Calculated properties

We ran MACE-MPA-0 (machine-learned potential) on HfTa2N (hafnium tantalum nitride) [Cmc2_1] (remark: doubtful: it relaxed to a cell whose proportions differ from the given one's by over 8%) and found that its cell volume is 250.4 Å³ and its number of atoms in the cell is 16.
When NbSiSb [P4/nmm] is calculated with r2SCAN+SOC, the cell volume (6 atoms) is 109.8 Å³.
When SnGe6Si [P3m1] is calculated with LDA, the cell volume is 188.5 Å³ and the number of atoms in the cell is 8.
When Mg2SbAs3 [C2] is calculated with r2SCAN, the cell volume (12 atoms) is 309.2 Å³.